Calculated properties

crystal  symmetry  method  mean Bader basin volume (Ba) [Å³]  mean Bader basin volume (La) [Å³]  mean Bader basin volume (In) [Å³]  mean Bader basin volume (S) [Å³]
InLaBa2S5  Cmc2_1  r²SCAN+rVV10  26.3  21.1  18.1  31.2